## Na₅AgS₃ (space group C2/c, monoclinic)
r²SCAN shifted to the HSE06 gap results
computed onset above band gap: 0.04 eV
onset of direct absorption at 10 per μm: 3.41 eV
direct absorption at 589 nm: 0.00 per μm
efficiency of an ideal solar cell 0.5 μm thick by direct absorption: 10.5 %